Mo2O3 (R-3c) | PBEsol+DMFT | largest paramagnetic-state d-shell local moment at long times 0.000 μ_B | largest unscreened (instantaneous) d-shell local moment 1.626 μ_B | mass enhancement factor 1.140
Co4PtNi (P-6m2) | PBEsol+DMFT | largest paramagnetic-state d-shell local moment at long times 1.001 μ_B | largest unscreened (instantaneous) d-shell local moment 1.690 μ_B | mass enhancement factor 2.387
CoNi2Pd (P4/mmm), (001) in-plane biaxial strain of +2% | PBEsol+DMFT | largest paramagnetic-state d-shell local moment at long times 1.429 μ_B | largest unscreened (instantaneous) d-shell local moment 1.811 μ_B | mass enhancement factor 3.239
Ru2Co11NiZn2 (I4/mmm), -1% biaxial strain in the (001) plane | PBEsol+DMFT | largest paramagnetic-state d-shell local moment at long times 0.746 μ_B | largest unscreened (instantaneous) d-shell local moment 1.556 μ_B | mass enhancement factor 1.901
VSb2S6 (R3) | PBEsol+DMFT | largest paramagnetic-state d-shell local moment at long times 0.357 μ_B | largest unscreened (instantaneous) d-shell local moment 1.862 μ_B | mass enhancement factor 1.183
NbPtZn (P-6m2) | PBEsol+DMFT | largest paramagnetic-state d-shell local moment at long times 0.080 μ_B | largest unscreened (instantaneous) d-shell local moment 1.761 μ_B | mass enhancement factor 1.090
Ta3FeCo7Sn (R3m), 6 GPa | PBEsol+DMFT | largest paramagnetic-state d-shell local moment at long times 0.822 μ_B | largest unscreened (instantaneous) d-shell local moment 1.922 μ_B | mass enhancement factor 1.514
Ba2FeBiO6 (Fm-3m) | PBEsol+DMFT (remark: not the ground state) | largest paramagnetic-state d-shell local moment at long times 3.393 μ_B | largest unscreened (instantaneous) d-shell local moment 3.594 μ_B
Ti2Rh2Co2ZnAl (P4mm) | PBEsol+DMFT | largest paramagnetic-state d-shell local moment at long times 0.293 μ_B | largest unscreened (instantaneous) d-shell local moment 1.576 μ_B | mass enhancement factor 1.478
Sc2V2SiGe (I4mm) | PBEsol+DMFT | largest paramagnetic-state d-shell local moment at long times 0.374 μ_B | largest unscreened (instantaneous) d-shell local moment 1.927 μ_B | mass enhancement factor 1.182
rhombohedral BiFeO3 (R3c), Mn_Bi, site fraction 1/6 | PBEsol+DMFT | largest paramagnetic-state d-shell local moment at long times 4.739 μ_B | largest unscreened (instantaneous) d-shell local moment 4.764 μ_B
Heusler MgNi2In | PBEsol+DMFT | largest paramagnetic-state d-shell local moment at long times 0.081 μ_B | largest unscreened (instantaneous) d-shell local moment 0.911 μ_B | mass enhancement factor 1.319